Computed values

- BAlN2 (space group R3m): PET-OMAD-S (machine-learned potential) lowest optical phonon frequency at Γ (imaginary shown as negative) 151.1 cm-1, orientation-averaged linear thermal expansion coefficient α_L(300 K) 4.065 10⁻⁶/K, α_⊥c(300 K) 6.123 10⁻⁶/K, c-axis coefficient of thermal expansion (CTE) at 300 K -0.051 10⁻⁶/K, mean Gruneisen parameter ⟨γ⟩ (300 K) 1.181, constant-pressure heat capacity (Cp) at 300 K 51.40 J/(mol K)
- Ba2O2F2 (space group C2/m): r²SCAN, harmonic upper-to-lower edge frequency ratio of the lowest phonon band gap (r2SCAN, 1 if no gap) 2.58, r2SCAN-calculated energy of zero-point motion 40.8 meV per atom, lattice vibrational entropy (r2SCAN, T = 298 K) 182.4 J/(mol K)
- FeB-type ZrGe: r2SCAN meta-GGA C_V at 50 K 10.8 J/(mol K), C_V at 100 K 29.8 J/(mol K), C_V at 200 K 43.2 J/(mol K), C_V at 298 K 46.8 J/(mol K), C_V at 600 K 49.0 J/(mol K), C_V at 1000 K 49.6 J/(mol K)
- NiCu2Sn4 (space group C2/m): PBEsol+DMFT Sommerfeld parameter γ 6.657 mJ/(mol K²)
- Mg2CaSb2 (space group P-3m1): DFT (PBEsol) lowest optical phonon frequency at Γ (imaginary shown as negative) 77.60 cm-1, orientation-averaged linear thermal expansion coefficient α_L(300 K) 14.29 10⁻⁶/K, α_⊥c(300 K) 12.27 10⁻⁶/K, c-axis coefficient of thermal expansion (CTE) at 300 K 18.33 10⁻⁶/K, mean Gruneisen parameter ⟨γ⟩ (300 K) 1.290, constant-pressure heat capacity (Cp) at 300 K 120.20 J/(mol K)
- Al3AgAs2Te2 (space group P-4m2): r²SCAN, harmonic upper-to-lower edge frequency ratio of the lowest phonon band gap (r2SCAN, 1 if no gap) 1.45, r2SCAN-calculated energy of zero-point motion 35.0 meV per atom, lattice vibrational entropy (r2SCAN, T = 298 K) 274.4 J/(mol K)
- Zn3Cs2S4 (space group Ibam): r²SCAN+rVV10 vibrational entropy S_vib at T = 50 K 50.4 J/(mol K), vibrational entropy S_vib at T = 100 K 128.7 J/(mol K), vibrational entropy S_vib at T = 200 K 247.5 J/(mol K), vibrational entropy S_vib at T = 298 K 328.5 J/(mol K), vibrational entropy S_vib at T = 600 K 479.7 J/(mol K), vibrational entropy S_vib at T = 1000 K 593.1 J/(mol K)
- FeWTi2 (space group P4/mmm): r2SCAN meta-GGA E_above_hull 121 meV per atom, cohesive energy 5.52 eV per atom, electronic density of states at the Fermi level N(E_F) 1.05 per eV per atom, band value of the electronic specific heat coefficient 9.92 mJ/(mol K²), ρ_calc 9.42 g/cm^3, formation energy per atom including spin-orbit coupling -0.016 eV per atom
- AlRu6 (space group R-3), in the Cu6Al lattice: PBEsol+DMFT Sommerfeld parameter γ 19.908 mJ/(mol K²)
- SnVHfS6 (space group Cm): PBEsol+DMFT Sommerfeld parameter γ 25.794 mJ/(mol K²)
- Pd5Au5Al2 (space group C2/m): r2SCAN meta-GGA E_above_hull 70 meV per atom, cohesive energy 4.12 eV per atom, electronic density of states at the Fermi level N(E_F) 0.33 per eV per atom, band value of the electronic specific heat coefficient 9.2 mJ/(mol K²), ρ_calc 13.8 g/cm^3, formation energy per atom including spin-orbit coupling -0.391 eV per atom
- Pb2SbI (space group R-3m): DFT (PBEsol) lowest optical phonon frequency at Γ (imaginary shown as negative) 50.00 cm-1, orientation-averaged linear thermal expansion coefficient α_L(300 K) 19.85 10⁻⁶/K, mean Gruneisen parameter ⟨γ⟩ (300 K) 1.805, constant-pressure heat capacity (Cp) at 300 K 101.88 J/(mol K), absolute entropy at 298.15 K 222.16 J/(mol K)
- Pt3NiTi4Ge4 (space group P-43m): DFT (PBEsol) orientation-averaged linear thermal expansion coefficient α_L(300 K) 7.268 10⁻⁶/K, mean Gruneisen parameter ⟨γ⟩ (300 K) 1.570, constant-pressure heat capacity (Cp) at 300 K 278.5 J/(mol K), absolute entropy at 298.15 K 351.2 J/(mol K)
- glassy 55.1PbO·23.2Nb2O5·21.7Bi2O3: r²SCAN+rVV10 (remark: a learned potential made the glass) lattice vibrational entropy at 300 K 3.37 k_B per atom, ZPE 54.6 meV per atom
- SrNi2Cd (space group R-3m): PBEsol+DMFT Sommerfeld parameter γ 6.368 mJ/(mol K²)
- SrAg2Si2 (space group I4/mmm): r2SCAN meta-GGA mass density at 300 K 5.81 g/cm^3, B_static 77 GPa, volumetric elastic modulus at 0 K 75 GPa, volumetric elastic modulus at 300 K 72 GPa, heat capacity C_p at 300 K 121.5 J/(mol K), specific heat c at T = 300 K 0.338 J/g·K; vs measured: density = 5.94 g/cm³ (ThCr2Si2 type, X-ray density, X-ray diffraction)
- Ga2ZnSe2S2 (space group C2): r2SCAN meta-GGA vibrational entropy S_vib at T = 50 K 25.2 J/(mol K), vibrational entropy S_vib at T = 100 K 74.9 J/(mol K), vibrational entropy S_vib at T = 200 K 161.0 J/(mol K), vibrational entropy S_vib at T = 298 K 221.9 J/(mol K), vibrational entropy S_vib at T = 600 K 338.8 J/(mol K), vibrational entropy S_vib at T = 1000 K 427.0 J/(mol K)
- CaPr2YZn2 (space group P4/mmm), element: Ca: PBEsol, harmonic, at constant volume isochoric heat capacity at T = 298 K from harmonic lattice dynamics (DFT-PBEsol) 146.4 J/(mol K)
- AlPt2ScLa (space group I-4m2): r2SCAN meta-GGA E_above_hull 65 meV per atom, cohesive energy 5.77 eV per atom, electronic density of states at the Fermi level N(E_F) 0.83 per eV per atom, band value of the electronic specific heat coefficient 9.80 mJ/(mol K²), ρ_calc 9.43 g/cm^3, formation energy per atom including spin-orbit coupling -1.173 eV per atom
- ReB2-type RuB2(10-10) surface, 5.0-Å-thick slab: PBEsol+DMFT Sommerfeld parameter γ 2.517 mJ/(mol K²)
- Ga2Ni3IrRe2 (space group P-4m2), in the Mn2IrNi3Ga2 lattice: PBEsol+DMFT Sommerfeld parameter γ 18.272 mJ/(mol K²)
- Sn6NiLa2 (space group Amm2): r2SCAN meta-GGA E_above_hull 0.0 meV per atom, cohesive energy 4.14 eV per atom, electronic density of states at the Fermi level N(E_F) 0.29 per eV per atom, band value of the electronic specific heat coefficient 6.21 mJ/(mol K²), ρ_calc 7.25 g/cm^3, formation energy per atom including spin-orbit coupling -0.577 eV per atom
- La3Ni2PtZn3 (space group P-62m): r2SCAN meta-GGA E_above_hull 54 meV per atom, cohesive energy 4.00 eV per atom, electronic density of states at the Fermi level N(E_F) 0.71 per eV per atom, band value of the electronic specific heat coefficient 15.12 mJ/(mol K²), ρ_calc 8.36 g/cm^3, formation energy per atom including spin-orbit coupling -0.527 eV per atom
- Pd3O8 (space group R-3), in the Ni3O8 lattice: PBEsol+DMFT Sommerfeld parameter γ 23.06 mJ/(mol K²)
- SnNi5Mn2 (space group Pbam): r2SCAN meta-GGA E_above_hull 42 meV per atom, cohesive energy 4.32 eV per atom, electronic density of states at the Fermi level N(E_F) 0.37 per eV per atom, band value of the electronic specific heat coefficient 6.88 mJ/(mol K²), ρ_calc 8.69 g/cm^3, formation energy per atom including spin-orbit coupling -0.191 eV per atom
- Pd (space group R-3m): r2SCAN meta-GGA lowest optical phonon frequency at Γ (imaginary shown as negative) 57.74 cm-1, orientation-averaged linear thermal expansion coefficient α_L(300 K) 11.97 10⁻⁶/K, mean Gruneisen parameter ⟨γ⟩ (300 K) 2.374, constant-pressure heat capacity (Cp) at 300 K 25.95 J/(mol K), absolute entropy at 298.15 K 38.20 J/(mol K); vs measured: Pd (Fm-3m): linear thermal expansion coefficient = 11.76 10⁻⁶/K (273 to 373 K); Pd (fcc, Fm-3m): Grüneisen parameter = 2.23, heat capacity = 26.3 J/(mol K) (293 K), standard entropy = 9.06 cal/(mol K)
- Cu4Mg4La3 (space group Immm): r2SCAN meta-GGA E_above_hull 50 meV per atom, cohesive energy 3.24 eV per atom, electronic density of states at the Fermi level N(E_F) 0.73 per eV per atom, band value of the electronic specific heat coefficient 18.9 mJ/(mol K²), ρ_calc 5.13 g/cm^3
- Ti4HfN (space group C2/c): PBEsol+DMFT at 600 K with a fixed double counting magnetic-ion PDOS normalized to the total DOS at the poorer DMFT gap edge (0 when the gap is absent or determined by a wide band) 0.00 %, electronic heat capacity coefficient by DMFT 12.6 mJ/(mol K²)
- amorphous C72Si21H7 at 1.979 g/cm³: r²SCAN+rVV10 (remark: a learned potential made the glass) lattice vibrational entropy at 300 K 1.086 k_B per atom, ZPE 144 meV per atom
- Al2TaTi (space group Cmmm): PBEsol+DMFT Sommerfeld parameter γ 7.552 mJ/(mol K²)
- UPaS4 (space group I4_1/amd): r2SCAN meta-GGA E_above_hull 0.0 meV per atom, cohesive energy 5.84 eV per atom, electronic density of states at the Fermi level N(E_F) 0.57 per eV per atom, band value of the electronic specific heat coefficient 8.04 mJ/(mol K²), ρ_calc 7.12 g/cm^3, formation energy per atom including spin-orbit coupling -1.892 eV per atom
- Sn2GeF6 (space group P-1): r2SCAN meta-GGA vibrational entropy S_vib at T = 50 K 47.7 J/(mol K), vibrational entropy S_vib at T = 100 K 117.0 J/(mol K), vibrational entropy S_vib at T = 200 K 225.9 J/(mol K), vibrational entropy S_vib at T = 298 K 302.4 J/(mol K), vibrational entropy S_vib at T = 600 K 450.9 J/(mol K), vibrational entropy S_vib at T = 1000 K 563.4 J/(mol K)